Pd5Pt4Au in No. 123 / DFT-r2SCAN / energy above hull: 15 meV/atom / cohesive energy: 4.70 eV/atom / states at Fermi level: 1.36 per eV per atom / unenhanced Sommerfeld coefficient: 32.0 mJ/(mol K²) / density: 16.39 g/cm³ / formation energy with spin-orbit coupling: -0.050 eV/atom
Sr2FeRuO6 in No. 12 / r²SCAN+U / isochoric heat capacity (50 K): 35 J/(mol K) / isochoric heat capacity (100 K): 94 J/(mol K) / isochoric heat capacity (200 K): 168 J/(mol K) / isochoric heat capacity (298 K): 202 J/(mol K) / isochoric heat capacity (600 K): 235 J/(mol K) / isochoric heat capacity (1000 K): 244 J/(mol K)
YPd2Sn in Fm-3m / DFT-r2SCAN / energy above hull: 27 meV/atom / cohesive energy: 4.78 eV/atom / states at Fermi level: 0.46 per eV per atom / unenhanced Sommerfeld coefficient: 4.32 mJ/(mol K²) / density: 9.07 g/cm³ / formation energy with spin-orbit coupling: -0.880 eV/atom
BaGa2As2O7 in No. 155 / DFT-r2SCAN / vibrational entropy (50 K): 43 J/(mol K) / vibrational entropy (100 K): 108 J/(mol K) / vibrational entropy (200 K): 216 J/(mol K) / vibrational entropy (298 K): 300 J/(mol K) / vibrational entropy (600 K): 479 J/(mol K) / vibrational entropy (1000 K): 624 J/(mol K)
Mg7Ga in I4/mmm / DFT-r2SCAN / energy above hull: 36 meV/atom / cohesive energy: 1.88 eV/atom / states at Fermi level: 0.36 per eV per atom / unenhanced Sommerfeld coefficient: 6.80 mJ/(mol K²) / density: 2.33 g/cm³
BiHfSe in P3m1 / r²SCAN+rVV10 / energy above hull: 97 meV/atom / cohesive energy: 4.80 eV/atom / states at Fermi level: 0.43 per eV per atom / unenhanced Sommerfeld coefficient: 3.06 mJ/(mol K²) / density: 9.61 g/cm³ / formation energy with spin-orbit coupling: -0.823 eV/atom
MgPtO3 in No. 161 / harmonic phonons in HSE06 (as a correction to r²SCAN's) / vibrational entropy at 298 K by HSE06: 75.0 J/(mol K) / harmonic heat capacity at 298 K by HSE06: 88.0 J/(mol K) / ratio of the lowest phonon gap's upper edge to its lower (1 if there is no gap) by HSE06: 1.1 / highest phonon at Γ without the LO shift by HSE06: 690 cm⁻¹ / most imaginary phonon (negative, or 0 if there is none) by HSE06: 0 cm⁻¹ / lowest optical phonon at Γ (negative if imaginary) by HSE06: 206 cm⁻¹
V6Ru5Pt in Cmmm / DFT-r2SCAN / energy above hull: 86 meV/atom / states at Fermi level: 0.96 per eV per atom / unenhanced Sommerfeld coefficient: 27.1 mJ/(mol K²) / density: 10.16 g/cm³ / formation energy with spin-orbit coupling: -0.301 eV/atom
Pd3In in No. 59 / DFT-r2SCAN / energy above hull: 14 meV/atom / cohesive energy: 4.16 eV/atom / states at Fermi level: 0.33 per eV per atom / unenhanced Sommerfeld coefficient: 3.16 mJ/(mol K²) / density: 11.27 g/cm³
Ba2PtAu in No. 38 / DFT-r2SCAN / energy above hull: 14 meV/atom / cohesive energy: 4.12 eV/atom / states at Fermi level: 0.54 per eV per atom / unenhanced Sommerfeld coefficient: 5.12 mJ/(mol K²) / density: 8.78 g/cm³ / formation energy with spin-orbit coupling: -0.788 eV/atom
amorphous In40Zn40Ga10Sn10 oxide / r²SCAN+rVV10 (remark: a learned potential made the glass) / vibrational entropy at 300 K: 2.68 k_B per atom / zero-point energy: 60.9 meV/atom
Ti2NbCr3Ge3 in No. 38, double counting: fixed, bands: r2scan, kelvin: 600 / r²SCAN+DMFT at 600 K with a fixed double counting / magnetic ions' share of the states at the poorer edge of the gap by DMFT, taken as 0 if there is no gap or a wide band sets it: 0.00 % / electronic heat capacity coefficient by DMFT: 81.9 mJ/(mol K²)